Compound, Space group, System, Method, Remark, Result
Cd2GeAs4, Pnma, -, r2SCAN + SOC, "The undoped crystal's own electrons and holes change the coefficient by 10 μV/K or more up to 10¹⁸ per cm³ at 600 K and up to 10¹⁹ at 900 K, and the second set's often at heavier doping and lower temperature too. Those values, of which some even have their sign reversed, hang on the gap, and on giving electrons and holes the same relaxation time. r2SCAN usually makes a gap too narrow. HSE06 gives these bands a gap of 0.66 eV", intrinsic carrier concentration n_i at room temperature 3.3e+15 cm^-3; intrinsic carrier concentration n_i at T = 600 K 4.9e+17 cm^-3; intrinsic carrier concentration n_i at T = 900 K 4.2e+18 cm^-3
intermetallic ZrAg5, P4/mmm, -, r²SCAN, -, spectral reflectance at 589 nm 76.00 %; RI at 589 nm 1.263; k at 589 nm 3.990; k at 193 nm 1.519
SiO2, Cc, "nitrogen substituting for oxygen (N_O), 4a (0.44, 0.44, 0.02)", r2SCAN with HSE06 band edges, -, donor level (+1/0) above E_v 1.27 eV; donor level (+1/0) below E_c 6.22 eV; acceptor level (0/-1) above E_v 3.79 eV; acceptor level (0/-1) below E_c 3.71 eV
intermetallic Hf2WGa2, P4/mbm, -, r²SCAN, -, compression modulus 166 GPa
Ba4Au2AsP, P2/m, -, r2SCAN + SOC, "The undoped crystal's own electrons and holes change the coefficient by 10 μV/K or more up to 10¹⁹ per cm³ at 600 K and up to 10²⁰ at 900 K, and the second set's often at heavier doping and lower temperature too. Those values, of which some even have their sign reversed, hang on the gap, and on giving electrons and holes the same relaxation time. r2SCAN usually makes a gap too narrow. HSE06 gives these bands a gap of 0.93 eV", intrinsic Seebeck coefficient along the direction of highest electrical conductivity at 600 K -585 μV K⁻¹; intrinsic Seebeck coefficient along the direction of highest electrical conductivity at 900 K -414 μV K⁻¹; intrinsic thermopower along the second most conductive direction at 600 K -528 μV K⁻¹; intrinsic thermopower along the second most conductive direction at 900 K -392 μV K⁻¹; intrinsic S at T = 600 K along the principal axis with the smallest σ -556 μV K⁻¹; intrinsic S at T = 900 K along the principal axis with the smallest σ -379 μV K⁻¹
intermetallic Cu2Au4Al, I4/mmm, -, r²SCAN, -, Drude plasma energy ħΩ_p 6.28 eV; √⟨v_F²⟩ 9.26 ×10⁵ m/s; resistivity–mean free path product (ρλ) 12.1 ×10⁻¹⁶ Ω m²; lowest free-carrier plasma energy 6.05 eV; plasma frequency along the direction where it is highest 6.40 eV; product of resistivity and electron mean free path along the most favourable axis 11.9 ×10⁻¹⁶ Ω m²
γ-P3N5, -, -, r²SCAN, -, high-frequency relative permittivity 4.83; ε_ion 4.76; optical index n 2.20; double refraction 0.195; below-bandgap Fresnel reflectance 0.140; clamped-ion polarisability 10.0 Å³ per formula unit
nickel tin telluride Ni12Sn3Te, P4/mmm, -, r²SCAN, -, width of the hyperbolic frequency range 0.00 eV; average interband dielectric loss factor ε″ over the 800–2500 nm band 55
Ca(SCN)2, C2/c, "interstitial N, in equilibrium with the phases into which the crystal would decompose", r2SCAN with HSE06 band edges, -, defect formation energy at the valence band maximum (q = +2) 2.41 eV; defect formation energy at the valence band maximum (q = +1) 2.30 eV; defect formation energy at the valence band maximum (q = 0) 3.50 eV; defect formation energy at the valence band maximum (q = -1) 5.79 eV; defect formation energy at the valence band maximum (q = -2) 8.35 eV; defect formation energy at the valence band maximum (q = -3) 12.21 eV
potassium sodium thallium bromide K3Na2TlBr6, C2/m, -, r2SCAN+rVV10, -, average Bader volume of K 21.6 Å^3; average Bader volume of Na 10.3 Å^3; average Bader volume of Tl 31.7 Å^3; average Bader volume of Br 44.7 Å^3
yttrium bismuth vanadium oxide YBiV2O8, I-4m2, hole transport, r2SCAN + SOC, -, thermopower at room temperature for a doping level of 1e+18 cm⁻³ 593 μV K⁻¹; thermopower at room temperature for a doping level of 1e+19 cm⁻³ 396 μV K⁻¹; thermopower at room temperature for a doping level of 1e+20 cm⁻³ 208 μV K⁻¹; thermopower at room temperature for a doping level of 1e+21 cm⁻³ 66 μV K⁻¹
wurtz-stannite Cu2CdSiS4, -, phosphorus substituting for silicon (P_Si), r2SCAN with HSE06 band edges, further charges may be stable, ZPL energy for hole capture by the -1 charge state 1.65 eV; Franck-Condon shift d_FC for capture of a hole by a center of charge -1 0.63 eV; mean phonon energy of the q → q + 1 hole-capture transition with q = -1 9 meV; lower bound on the Huang–Rhys factor S for hole capture in charge state -1 72.5; classical activation energy for non-radiative capture of a hole by the defect with charge -1 0.41 eV; PL peak position for radiative hole capture by the -1 charge state 1.02 eV
PuOF2, C2/c, -, r2SCAN shifted to the HSE06 gap, -, long-wavelength index of refraction 1.90; high-frequency relative permittivity 3.62; RI at 589 nm 2.02; Δn (long-wavelength limit) 0.361; double refraction for 589 nm light 0.498; Abbe number V_d 7.4
intermetallic HfPd2Au4, C2/m, -, r²SCAN, -, zz component of the Hf electric-field-gradient tensor in its principal axis system -4.76 ×10²¹ V/m²; abs(C_Q) for Hf 388 MHz; highest-frequency Hf NQR line 74.6 MHz; zz component of the Pd electric-field-gradient tensor in its principal axis system -5.67 ×10²¹ V/m²; EFG asymmetry parameter η at the Pd site 0.15
intermetallic V6RuMo, P4/mmm, -, r²SCAN, -, theoretical density 7.762 g/cm3; average nearest-neighbor distance 2.590 Å; unit-cell parameter a 4.229 Å; lattice parameter c 6.013 Å; mean distance between the ruthenium site and the 8 closest atoms 2.586 Å
hexagonal MoSi2, -, -, HSE06 + SOC, -, undoped Seebeck coefficient at room temperature in the density-of-states scattering model -132 μV K⁻¹; undoped Seebeck coefficient at 600 K in the density-of-states scattering model -48 μV K⁻¹; undoped Seebeck coefficient at 900 K in the density-of-states scattering model 13 μV K⁻¹